Simulation summary

Compound & Space group & Theory & Remark & Result \\
\hline
Sc2Co3Si & P63/mmc & r2SCAN meta-GGA & - & cell volume 166.1 Å³; number of atoms in the cell 12 \\
KCu$_{2}$Cl$_{4}$F & #2 & r2SCAN meta-GGA & - & cell volume 688.0 Å³; number of formula units Z 4; volume per atom 21.50 Å³ \\
Ca$_{3}$NP & #194 & DFT-LDA & - & cell volume 197.7 Å³; number of formula units Z 2 \\
LiHg$_{2}$InS$_{4}$ & #82 & MACE-MPA-0 (machine-learned potential) & - & cell volume (Z = 2) 401.7 Å³ \\
Mg$_{6}$Pd$_{2}$Cu & #164 & HSE06 hybrid DFT & - & cell volume 159.1 Å³; number of atoms in the cell 9 \\
NaReSiO6 & P-1 & r2SCAN+rVV10 & - & cell volume 1040 Å³; number of formula units Z 8 \\
Ra$_{3}$Y$_{2}$MoO$_{9}$ & #164 & r2SCAN meta-GGA & - & cell volume (15 atoms) 239.2 Å³ \\
Na2Mn3S4 & Cm & r2SCAN+rVV10 & - & cell volume 380.9 Å³; number of formula units Z 2; volume per atom 21.16 Å³ \\
LaRhAs & #194 & r2SCAN meta-GGA & - & cell volume (6 atoms) 132.3 Å³ \\
La5In3 & P63/mcm & PBE+D3(BJ) & doubtful: it relaxed to a cell whose proportions differ from the given one's by over 8% & cell volume (16 atoms) 522.5 Å³; volume per atom 32.66 Å³ \\
Li$_{2}$CaO$_{2}$ & #164 & PET-OMat-S+D3(BJ) (machine-learned potential) & - & cell volume (5 atoms) 51.41 Å³; volume per atom 10.28 Å³ \\
pyrite-type ruthenium disulfide & #205 & MACE-MPA-0 (a learned potential that was trained on PBE), at its own relaxed structure and not DFT's & - & cell volume 183.8 Å³; number of formula units Z 4 \\
Al$_{3}$LuSc$_{2}$O$_{9}$ & #156 & DFT (PBEsol) & - & cell volume (Z = 1) 172.5 Å³; volume per atom 11.50 Å³ \\
Hf$_{2}$TiN$_{3}$ & #71 & DFT (PBEsol) & - & cell volume 129.0 Å³; number of formula units Z 2; volume per atom 10.75 Å³ \\
Sc$_{2}$AgC & #166 & MACE-MPA-0 (machine-learned potential) & - & cell volume (hexagonal axes, Z = 3) 206.5 Å³ \\
Hf$_{5}$N$_{5}$O$_{2}$ & #12 & vdW-DF2 & - & cell volume 297.1 Å³; number of formula units Z 2; volume per atom 12.38 Å³ \\